Calculations on La3AcZr4O14 in R-3m with r²SCAN yield an E_above_hull of 0.0 meV atom⁻¹, an energy of cohesion of 7.33 eV per atom, a mass density of 6.39 g/cm3 and a formation enthalpy with spin-orbit coupling of -3.793 eV per atom.

Calculations on SrAg3Ga in I4mm with BEEF-vdW yield a density of states within about 0.4 eV of the Fermi energy of 0.447 states/eV per atom.

Calculations on PtCu7 in Fm-3m with r²SCAN yield a modulus of rigidity of 66.6 GPa, a Young's modulus E of 178 GPa, a lateral contraction ratio ν of 0.33, a mass density of 11 g/cm3, a bulk modulus of elasticity of 178 GPa and a universal anisotropy factor A_U of 1.4.

With r2SCAN+U, we obtain for Sr2Fe(BO3)2 in C2/m a number of electrons in occupied 3d states per Fe atom of 6.2, an occupied Fe 3d band center relative to the valence band maximum of -3.44 eV, a number of electrons in occupied 2p states per B atom of 1.0, an occupied B 2p band center relative to the valence band maximum of -5.88 eV, a number of electrons in occupied 2p states per O atom of 5.1 and an occupied O 2p band center relative to the valence band maximum of -4.17 eV.

With r2SCAN with HSE06 band edges, we obtain for a substitutional Li impurity at the Zn site (LiZn) in inverse spinel dizinc stannate in Imma (4c site (0.25, 0.25, 0.25), most favorable growth conditions for this defect) (remark: further charges may be stable) a defect formation energy of the +1 charge state for E_F at the valence band edge of 2.50 eV, a defect formation energy of the 0 charge state for E_F at the valence band edge of 1.55 eV and a defect formation energy of the -1 charge state for E_F at the valence band edge of 2.31 eV.

With r2SCAN with HSE06 band edges, we obtain for a substitutional O impurity at the N site (ON) in Mg2TaN3 in C2/m (Wyckoff site 8j, x = 0.25, y = 0.17, z = 0.27, optimal growth conditions for forming the defect) (remark: further charges may be stable) a defect formation energy of the +1 charge state for E_F at the valence band edge of -1.55 eV.

Calculations on As–P–Te–Se glass (18 at.% As, 9 at.% P, 21 at.% Te and 52 at.% Se) with r2SCAN+rVV10 (remark: a learned potential made the glass) yield a ρ of 4.600 g/cm3, an elastic modulus of 17.547 GPa, an average coordination number of 2.310, an average nearest-neighbor bond length of 2.461 Å and an energy of formation from the elements of 0.020 eV per atom.

With r²SCAN, we obtain for BaRh2Zn2 in I4/mmm a mean atoms-in-molecules (AIM) basin volume for Ba of 24.7 Å3, a mean atoms-in-molecules (AIM) basin volume for Rh of 21.9 Å3 and a mean atoms-in-molecules (AIM) basin volume for Zn of 16.5 Å3.